First-principles data

Calculations on Ti₂B (I4/mcm) (plane: (0 0 1), along: 1 0 0) with r²SCAN yield an ideal shear strength of the (001) planes along a of 14.9 GPa and a shear strain at the peak stress of 18 %.